Calculations on LiInGaGeAs in R3m, #160 with r²SCAN+rVV10 yield a compression modulus of 59 GPa. With r2SCAN, we obtain for Mn3Co in I4/mmm a compression modulus of 105 GPa. Calculations on Ni3Ir13 in Amm2, #38 with r2SCAN yield a compression modulus of 334 GPa. Calculations on AlTaNbW5 in Pm with MACE-MPA-0 (machine-learned potential) yield a compression modulus of 278 GPa. With PBEsol, we obtain for Mg3MoO6 in R3 a compression modulus of 149 GPa. With r2SCAN, we obtain for YSc5Cu6 in Immm, #71 a compression modulus of 91 GPa. With PBEsol, we obtain for iron palladium in Pmma, #51 a compression modulus of 192 GPa. With r2SCAN, we obtain for Ni7Pt3 in Pmm2 a compression modulus of 222 GPa. With r2SCAN, we obtain for CaLa2Zn2 in P4/mbm, #127 a compression modulus of 37 GPa. With r²SCAN+rVV10, we obtain for RbRhBi3 in I4mm, #107 a compression modulus of 59 GPa. With r2SCAN, we obtain for NaZnHP2O7 in P-1, #2 a compression modulus of 66 GPa. Calculations on Sc5HfNi6 in Immm with r2SCAN yield a compression modulus of 122 GPa.